compound; symmetry; case; functional; result
Nb3SBr7; P3m1, #156; at 300 kelvin; r²SCAN+rVV10; "lattice thermal conductivity within one 100 nm grain (a) 3.5 W/(m K); lattice thermal conductivity within one 100 nm grain (b) 3.5 W/(m K); lattice thermal conductivity within one 100 nm grain (c) 0.71 W/(m K)"
Y2PdO4; Pbca; at 300 K; DFT (r2SCAN); "lattice thermal conductivity within one 100 nm grain (a) 6.9 W/(m K); lattice thermal conductivity within one 100 nm grain (b) 8.3 W/(m K); lattice thermal conductivity within one 100 nm grain (c) 3.7 W/(m K)"
Ca6Ni5O15; P21; at 300 K; r²SCAN+U; "lattice thermal conductivity within one 100 nm grain (a) 3.0 W/(m K); lattice thermal conductivity within one 100 nm grain (b) 2.0 W/(m K); lattice thermal conductivity within one 100 nm grain (c) 3.6 W/(m K)"
FeRh2Se4; C2/m, #12; at 600 kelvin; DFT (r2SCAN); "lattice thermal conductivity within one 100 nm grain (a) 0.81 W/(m K); lattice thermal conductivity within one 100 nm grain (b) 1.8 W/(m K); lattice thermal conductivity within one 100 nm grain (c) 1.5 W/(m K)"
Al2BiSb; I-42d; at 600 K; r²SCAN+rVV10; "lattice thermal conductivity within one 100 nm grain (a) 3.8 W/(m K); lattice thermal conductivity within one 100 nm grain (b) 3.8 W/(m K); lattice thermal conductivity within one 100 nm grain (c) 3.3 W/(m K)"
Ba2Zn2Sb2O; P6_3/mmc, #194; at 600 kelvin; r²SCAN+rVV10; "lattice thermal conductivity within one 100 nm grain (a) 1.5 W/(m K); lattice thermal conductivity within one 100 nm grain (b) 1.5 W/(m K); lattice thermal conductivity within one 100 nm grain (c) 1.1 W/(m K)"
paramontroseite vanadium dioxide; -; at 300 kelvin; r²SCAN+U; "lattice thermal conductivity within one 100 nm grain (a) 6.2 W/(m K); lattice thermal conductivity within one 100 nm grain (b) 13 W/(m K); lattice thermal conductivity within one 100 nm grain (c) 4.0 W/(m K)"
NaBaP3O9; P2_12_12_1, #19; at 600 kelvin; DFT (r2SCAN); lattice thermal conductivity within one 100 nm grain (b) 0.78 W/(m K)
Cu2HfTe3; C2/m, #12; at 300 kelvin; DFT (r2SCAN); "lattice thermal conductivity within one 100 nm grain (a) 1.2 W/(m K); lattice thermal conductivity within one 100 nm grain (b) 2.2 W/(m K); lattice thermal conductivity within one 100 nm grain (c) 0.93 W/(m K)"
CdSnF6; R-3, #148; at 300 kelvin; DFT (r2SCAN); "lattice thermal conductivity within one 100 nm grain (a) 1.8 W/(m K); lattice thermal conductivity within one 100 nm grain (b) 1.8 W/(m K); lattice thermal conductivity within one 100 nm grain (c) 2.4 W/(m K)"
stannite-type copper zinc silicon sulfide; -; at 300 kelvin; DFT (r2SCAN); "lattice thermal conductivity within one 100 nm grain (a) 3.2 W/(m K); lattice thermal conductivity within one 100 nm grain (b) 3.2 W/(m K); lattice thermal conductivity within one 100 nm grain (c) 2.7 W/(m K)"
CrMoS4; P-6m2, #187; at 600 kelvin; r²SCAN+rVV10; "lattice thermal conductivity within one 100 nm grain (a) 23 W/(m K); lattice thermal conductivity within one 100 nm grain (b) 23 W/(m K); lattice thermal conductivity within one 100 nm grain (c) 0.49 W/(m K)"